First-principles data

With r2SCAN, we obtain for BaHBrCl (Pm) a cell volume V (Z = 2) of 216.8 Å³. Calculations on Heusler Ni2MnIn with vdW-DF-cx yield a cell volume V of 213.6 Å³, a number of formula units Z of 4 and a volume per atom of 13.35 Å³. With r2SCAN+U, we obtain for Cu5FeO8 (F-43m) a unit cell volume (56 atoms) of 564.5 Å³. With HISS, we obtain for Ga3Al2As4Sb (Cm) a unit cell volume of 473.3 Å³ and a number of formula units Z of 2.